First-principles data

r²SCAN+rVV10 run on C9H13NOS2 in P21/m, no. 11 finished: shear modulus = 5.5 GPa, Young's modulus = 14.2 GPa, Poisson ratio = 0.30, density = 1.48 g/cm³, hydrostatic bulk modulus = 11.5 GPa, universal anisotropy index = 0.82
r²SCAN+rVV10 with HSE06 band edges run on Bi2AsS2 in C2/m, no. 12, Cl_S, Wyckoff position 4i (0.47, 0, 0.76), at the chemical potential limit that most favours the defect finished: formation energy with Fermi level in mid gap = 0.22 eV
HSE06 hybrid DFT run on Ga6As5N in P31m, no. 157 finished: mean electron effective mass = 0.07 electron masses
r²SCAN+D3(BJ) run on Mg2Al2S2Se3 in P-3m1, no. 164, -1.5% [1-100] uniaxial strain finished: energy relative to the unstrained cell = 1.483 meV/atom, uniaxial stress, positive in tension = -1.458 GPa
r²SCAN+U run on Ni3OF5 in Amm2 finished: field gradient Vzz (O) = 16.6 ×10²¹ V/m², field gradient's asymmetry (O) = 0.13, quadrupole coupling size (O) = 10.3 MHz, highest NQR line (O) = 3.08 MHz
r2SCAN meta-GGA run on NbCrCo in Imma, no. 74 finished: states at the Fermi level = 0.98 per eV per atom
r2SCAN meta-GGA run on RbKReH9 in Pnma, no. 62 finished: distance to the next valence band = 0.00 eV
r2SCAN meta-GGA run on Mo0.5Ta0.5 in Im-3m, no. 229, random solid solution finished: mixing energy = -121.3 meV/atom, interaction parameter = -0.485 eV per shared site, density = 13.77 g/cm³, volume above Vegard's law = -0.7 %
r2SCAN meta-GGA run on LiSrMgAu2 in I-4m2, no. 119 finished: states at the Fermi level per eV per atom of its element (Sr 4d) = 0.57, states at the Fermi level per eV per atom of its element (Au 5d) = 0.043
GGA-PBEsol run on Si3GeC6 in Cm, +2.4% uniaxial strain along [100] finished: onset of strong absorption (10 per μm) = 3.317 eV, reflectance at 589 nm = 26.52 %, refractive index at 589 nm = 3.123, extinction coefficient at 589 nm = 0.046, refractive index at 193 nm = 3.521, extinction coefficient at 193 nm = 2.295
r²SCAN+U run on Ba2MnF6 in P-3m1, no. 164 finished: Curie Weiss temperature = -2.5 K
r²SCAN+SOC run on Y6CrO12 in R-3, no. 148 finished: r2SCAN gap with the coupling = 0.95 eV
r2SCAN meta-GGA run on BaIrZnAl2 in P4/mmm finished: electrons per atom (filled shells, Al 3p) = 2.4, band centre from the Fermi level (filled shells, Al 3p) = -3.11 eV
r2SCAN meta-GGA run on La2Pd2GeAs in P-6m2 finished: states at the Fermi level per eV per atom of its element (La 5d) = 0.45, states at the Fermi level per eV per atom of its element (La 4f) = 0.067, states at the Fermi level per eV per atom of its element (Pd 4d) = 0.32, states at the Fermi level per eV per atom of its element (Ge 4s) = 0.014, states at the Fermi level per eV per atom of its element (Ge 4p) = 0.98, states at the Fermi level per eV per atom of its element (As 4s) = 0.009
DFT-LDA run on LiTiIrSn in F-43m, no. 216 finished: volume = 14.9 Å³ per atom
r²SCAN+rVV10 run on Si3As in P-3m1, no. 164 finished: bulk modulus = 51 GPa
r2SCAN meta-GGA run on La10Bi8O27 in P1, no. 1, neutral Va_Bi, at the Bi-rich extreme finished: formation energy = 4.42 eV
r2SCAN meta-GGA run on Sc10SbAs7Se2 in Pm, no. 6 finished: density of states within about 0.4 eV of the Fermi level = 0.261 states/eV per atom, energy of mixing from Sc5Sb4Se and Sc5As4Se in the I4/m structure = 13.93 meV/atom
r²SCAN+rVV10 run on Ba2Ca3Bi4 in P21/c finished: elastic constant (C44) = 25.3 GPa, elastic constant (C55) = 22.5 GPa, elastic constant (C66) = 26.5 GPa, elastic constant (C15) = -1.1 GPa, elastic constant (C25) = 3.7 GPa, elastic constant (C35) = 0.4 GPa
r²SCANh run on LiMgAl7P8 in F-43m, no. 216 finished: density = 2.28 g/cm³
r2SCAN meta-GGA run on ordered Zr0.75Ti0.25Au in P4mm, no. 99 finished: plasma frequency = 3.85 eV, rms Fermi velocity = 4.53 ×10⁵ m/s, resistivity times mean free path = 16.2 ×10⁻¹⁶ Ω m², lowest plasma frequency = 3.25 eV, highest plasma frequency = 4.11 eV, resistivity times mean free path along best axis = 14.4 ×10⁻¹⁶ Ω m²
r²SCAN+U run on Ni2CoSbO6 in P1 finished: largest spin moment within a sphere = 2.95 μB
r²SCAN with HSE06 band edges run on RbDyO2 in R-3m, no. 166, C_O (remark: further charges may be stable) finished: zero phonon line (electron capture at charge +1) = 2.98 eV
r2SCAN meta-GGA run on BiMgO(PO4) in P21/c, no. 14, temp. 600 K finished: frequency below which heat is carried in 100 nm grains (50%) = 51 cm-1, frequency below which heat is carried in 100 nm grains (90%) = 382 cm-1